Within LAK, In2LiSbTe2 [I-4m2, No. 119] is found to have a cell volume (Z = 2) of 429.0 Å³. ZnO (zinc monoxide) was studied in PBE+D3(BJ), where its unit cell volume (Z = 2) equals 48.14 Å³ and its volume per atom equals 12.04 Å³. Within r²SCAN, VNiAu [I4mm] is found to have a unit-cell volume of 82.80 Å³ and a number of atoms in the cell of 6. HfSc2MgO6 [R-3, No. 148] was studied in r²SCAN, where its unit cell volume (hexagonal axes, 30 atoms) equals 362.3 Å³.